DFT results

MgNi2In (P63/mmc), (10-10) surface, 7.4 Å film by r2SCAN meta-GGA -> γ_surf 1.74 J/m2
hexagonal TaGe₂(0001)/trigonal Te(10-10) interface by r2SCAN+rVV10 (remark: this method failed a lab check: work of separation) -> work of separation per unit area 1.38 J/m2